Calculations on CrF5Sc (C2/c, #15) (bands: r2scan, kelvin: 600) with r2SCAN+DMFT on the frontier bands at 600 K, paramagnetic yield a paramagnetic DMFT energy gap in a low-energy model of the frontier bands of 8.2 eV, a single-axis long-lived local moment of the paramagnetic phase with the frontier bands treated in DMFT of 4 Bohr magnetons and a z component of the instantaneous local moment in frontier-band DMFT of 4 Bohr magnetons.